crystal & symmetry & case & functional & lowest Γ-point phonon frequency excluding acoustic modes (imaginary reported as negative) [cm⁻¹] \\
\hline
orthorhombic IrPdO4 & Cmmm, orthorhombic & biaxially strained by +2.25% in the (001) plane, cell otherwise fixed & DFT-r2SCAN & 46.32 \\